Simulation summary

C6H16Ag2Cl4N2 in P2_1/c by r²SCAN+rVV10 -> electron effective mass along c 0.74 mₑ, conduction-band effective mass along b 0.87 mₑ, me* (⊥ bc) 1.2 mₑ
Ra2Am(BO3)2 in C2/m by DFT-HSE06 -> calculated min. direct gap 0.79 eV
BaMg5Al2 in Immm by DFT-r2SCAN -> real part ε1 of the complex permittivity for 633 nm light -7.2, imaginary dielectric function ε2(633 nm) 30
NaAgPbF6 in P4_2nm by DFT-r2SCAN -> number of electrons in occupied 2p states per F atom 5.6, occupied F 2p band center relative to the valence band maximum -3.94 eV